Simulation summary

FeMn2O3 (Ibam, No. 72); HSE06 hybrid DFT; calculated least direct gap: 2.21 eV; density: 4.45 g/cm³; energy above competing phases: 42 meV/atom
F (P63/m); r2SCAN+D3(BJ); lowest optical phonon at the zone centre (negative if imaginary): -58.91 cm⁻¹
filled skutterudite Fe4P12Th; r2SCAN meta-GGA; bulk modulus: 171 GPa
Cl7Hf3Te (Cm, No. 8); r2SCAN+rVV10 shifted to the HSE06 gap; refractive index at long wavelengths: 2.28; electronic permittivity: 5.19; refractive index at 589 nm: 2.50; birefringence at long wavelengths: 0.230; birefringence at 589 nm: 0.209; onset of direct absorption at 1 per μm: 1.21 eV
calcite-type magnesium carbonate; HSE06 hybrid DFT; electronic permittivity: 2.63; refractive index: 1.62; birefringence: 0.174; reflectance below the gap: 0.056; electronic polarisability: 3.89 Å³ per formula unit; vs lab value: refractive index = 1.65 (magnesite, orientation-averaged, visible, relative to air), size of the birefringence = 0.191 (magnesite, at 589 nm, uniaxial negative)
Ga7N8Sc (Cm, No. 8), N_Ga, site multiplicity 4, Wyckoff letter b, coordinates 0.34, 0.25, 0.17; r2SCAN with HSE06 band edges (remark: further charges may be stable); transition level above valence band (+2/+1): 1.29 eV; transition level below conduction band (+2/+1): 2.09 eV; transition level above valence band (+1/0): 1.67 eV; transition level below conduction band (+1/0): 1.71 eV; transition level above valence band (0/-1): 2.38 eV; transition level below conduction band (0/-1): 1.00 eV
aluminum orthoarsenate (AlAsO4) (C222_1, No. 20), in the unit cell of GaAsO4; SCAN0; calculated smallest direct gap: 7.495 eV
alpha-V2O5 (Pmmn), Cl on O's site, site 4e at 0.25 0.1 0.49; HSE06 hybrid DFT (remark: further charges may be stable); transition level above valence band (+1/0): 2.15 eV; transition level below conduction band (+1/0): 1.23 eV
TeO2(101) with a W(110) overlayer; r2SCAN+rVV10 (remark: this method failed its lab check); work of separation: 2.18 J/m²; work of adhesion (at most twice the metal's surface energy): 2.18 J/m²; contact angle: 116 degrees
NbS4 (C2/c, No. 15); r2SCAN+rVV10; bulk modulus: 23 GPa
Bi3In3S8 (R-3m, No. 166); r2SCAN+rVV10; reflectance (450 nm): 31 %; reflectance (550 nm): 27 %; reflectance (633 nm): 27 %; reflectance (650 nm): 27 %
CaIr3Sn2 (P6/mmm, No. 191); r2SCAN meta-GGA; interband ε2 (3 eV): 8.1; interband ε2 (5 eV): 5.2
Ga4ScTa2 (I4/mmm, No. 139), (001)-plane biaxial strain: +0.75%; SevenNet-l3i5 (machine-learned potential); volume: 18.0 Å³/atom
CuMoNbTi (F-43m, No. 216), (001)-plane biaxial strain: +0.5%; r2SCAN meta-GGA; lowest optical phonon at the zone centre (negative if imaginary): 171.0 cm⁻¹
silver metaborate (AgBO2) (Cc, No. 9); GGA-PBEsol; lowest optical phonon at the zone centre (negative if imaginary): 58.91 cm⁻¹; mean electronic relative permittivity: 3.606; long-wavelength refractive index (mean over directions): 1.899
Ag2Si3Y2 (Cmcm, No. 63); r2SCAN meta-GGA; energy of formation: -0.57 eV/atom
GaC3NH12 (R3m, No. 160); r2SCAN+rVV10; mean electron mass: 2.30 m_e
ZnGa2SiAs4 (I-42m); r2SCAN meta-GGA; percent change of axes for 1 percent of volume (a): 0.34; percent change of axes for 1 percent of volume (c): 0.33
Se3Sn2Te (Pm, No. 6), (20-1) facet, Se termination above Sn and Se, from the bulk band edges; r2SCAN+rVV10; surface ionization energy: 5.67 eV
rock salt titanium(IV) carbide; MACE-MPA-0 (a learned potential that was trained on PBE), at its own relaxed structure and not DFT's; energy of formation: -0.81 eV/atom; vs lab value: formation enthalpy = -184.5 kJ/mol (298 K)
Mg3O8Ta2 (Cmce, No. 64); r2SCAN meta-GGA; energy above hull: 77 meV/atom; cohesive energy: 6.40 eV/atom; density: 6.00 g/cm³; formation energy with spin-orbit coupling: -3.029 eV/atom
Ge2Pb5Si4Sn (Cm, No. 8); vdW-DF2; density of states within about 0.4 eV of the Fermi level: 0.123 states/eV per atom
tin ditelluride (SnTe2) (I4/mmm, No. 139); r2SCAN+rVV10; interband ε2 (0.5 eV): 82; interband ε2 (0.75 eV): 19; interband ε2 (1 eV): 6.9; interband ε2 (1.25 eV): 8.4; interband ε2 (1.5 eV): 11; interband ε2 (2 eV): 31
AlGaNbTi (Pmmm, No. 47); r2SCAN meta-GGA; volume: 16.0 Å³/atom